Simulation summary

Within r²SCAN, yttrium copper silicide (YCu2Si2) (space group I4/mmm) is found to have a total magnetic moment of 0.00 μB/formula unit.